First-principles data

| Compound | Symmetry | System | Functional | Remark | Highest Γ-point phonon frequency [1/cm] |
|---|---|---|---|---|---|
| TiTaO₄ | Cmc2₁ | - | MACE-MPA-0 (machine-learned potential) | without LO-TO splitting | 876 |
| NdMnSbO | P4/nmm | - | r2SCAN | without LO-TO splitting | 439 |
| V₄RhAu₃ | I4/mmm | - | r2SCAN | doubtful: the cells may be in different spin or electronic states, so their differences needn't come from the stated change; without LO-TO splitting | 253 |
| Pt₂CuAl₄ | P4/mmm | - | PET-MAD-S 1.6 (machine-learned potential) | without LO-TO splitting | 344 |
| NbTiSe₄ | Cmmm | - | GFN1-xTB (tight binding) | without LO-TO splitting | 273 |
| Ag2MgSnS4 | I-4 | - | r2SCAN | without LO-TO splitting | 349 |
| TiW₂NbO₈ | Cmmm | - | SevenNet-0 (machine-learned potential) | doubtful: it relaxed to a cell whose proportions differ from the given one's by over 8%; without LO-TO splitting | 554 |
| ZrTi₅N₈ | Cmmm | - | MACE-MPA-0 (machine-learned potential) | without LO-TO splitting | 754 |
| dhcp Cu | - | - | r2SCAN | without LO-TO splitting | 259 |
| CsNaPH | P3m1 | at 1 GPa | r²SCAN+D4 | without LO-TO splitting | 2251 |
| Ti₂NbGe₂ | P4/mbm | - | PBEsol | without LO-TO splitting | 332 |
| AgGaSeS | I212121 | - | r2SCAN | without LO-TO splitting | 343 |
| ZnSc2O4 | Fd-3m | - | r2SCAN | without LO-TO splitting | 633 |
| AuAg₃ | I4/mmm | -2% biaxial strain in the (001) plane | PBEsol | without LO-TO splitting | 171 |
| Mo₃Pt | P2/m | - | r2SCAN | without LO-TO splitting | 223 |
| Rb₃BAs₂ | C2/c | +3.6% shear strain between [001] and [010] | PBEsol | without LO-TO splitting | 973 |
| WGa2 | R-3m | - | HSE06 | without LO-TO splitting | 335 |
| ZrNiCuAl | P-6m2 | - | PBEsol | without LO-TO splitting | 342 |
| CuCd2GaS4 | I-42m | - | PET-MAD-S 1.6+D3(BJ) (machine-learned potential) | without LO-TO splitting | 334 |
| LiTiRhPb | F-43m | +1% uniaxial strain along [001] | r2SCAN | without LO-TO splitting | 379 |
| Ce₂SeF₄ | R-3m | - | r²SCAN+U | without LO-TO splitting | 360 |
| Ti₂Pt | I4/mmm | - | r2SCAN | without LO-TO splitting | 328 |
| Fr₂NaGaF₆ | Fm-3m | - | PBEsol | without LO-TO splitting | 473 |
| Zr₂WCo₃AlGe₂ | Pm | - | PET-OMat-S (machine-learned potential) | without LO-TO splitting | 393 |